Simulation summary

DFT-r2SCAN gives ordered Na₀.₅Li₁.₅SrTe₂ (space group Cm, #8) a Te-site bond distance averaged over the first neighbor shell of 3.071 Å.